At the r2SCAN+rVV10 level, Ti3PdZn2 [P4mm] shows an elongation of the equilibrium crystal habit of 1.02, a flatness of the equilibrium crystal habit of 1, a percentage area of the main crystallographic form in the equilibrium habit of 34 %, a mean surface energy of the equilibrium morphology of 2.08 J/m^2, a formation energy ΔE_f for a 5 nm crystallite of -0.102 eV atom⁻¹ and a Wadell sphericity of the Wulff polyhedron of 0.95.
According to DFT-r2SCAN, BaAuZn [P63/mmc] has an absolute value of eQV_zz/h at the zinc nucleus of 24.1 MHz and a highest nuclear quadrupole resonance frequency of zinc of 7.24 MHz.
According to DFT-r2SCAN, ScSbO3 [C2/c] has a m_h* along a of 2.1 m_e, an effective hole mass along the ab-plane normal of 3.6 m_e and a m_h* along b of 4.3 m_e.
According to DFT-r2SCAN, ScNi4Si [Cmmm] has a C_abs/V of a small sphere in water (400–700 nm) of 20 μm²/μm³ and a C_abs/V of a small sphere in water (700–1350 nm) of 4.4 μm²/μm³.
At the DFT-r2SCAN level, KSi2P3 [C2/c] shows a calculated energy band gap of 1.23 eV.
At the MS-B86bl level, an Al substitutional on Ge in Ru4Zn2GaGe [P4/mmm] (1-in-4 replacement) (remark: doubtful: it includes the strain energy of another functional's geometry) shows an energy of substitution of -0.36 eV.
At the r2SCAN + spin-orbit coupling level, KBiSnS3 [P21/m] shows a spin-orbit-induced spin splitting in the valence band of 0.00 meV, a valence-band spin-splitting constant of 0.00 eV Å, a SOC-induced conduction-band spin splitting of 0.00 meV and a spin-splitting parameter α of the conduction band of 0.00 eV Å.
At the DFT-r2SCAN level, LaMgZn2 [Fm-3m] shows a mean atomic volume of 22.0 Å³ per atom.
According to DFT-HSE06, AgAlGeSe4 [I-4] has a high-frequency dielectric constant of 6.21, an optical index n of 2.49, a birefringence of 0.022, a sub-bandgap reflectance of 0.183 and an electronic polarizability of 27.0 Å³ per formula unit.
At the DFT-HSE06 level, a Pb vacancy defect in Pb4O(BO3)(PO4) [P21/c] (site multiplicity 4, Wyckoff letter e, coordinates 0.27 0.51 0.77) shows an ε(-3/-2) − E_v of 3.77 eV and an E_c − ε(-3/-2) of 0.14 eV.
According to DFT-r2SCAN, NiPd4 [R-3m] has a L* (CIELAB colour) of 86, a colour parameter a* of 1, a color parameter b* of 3 and a CIE 1976 a,b chroma of 3.
At the DFT-PBEsol level, Zr2VW3 [P4/mmm] shows a frequency of the lowest Γ-point optical mode (negative values denote imaginary frequencies) of 48.87 1/cm.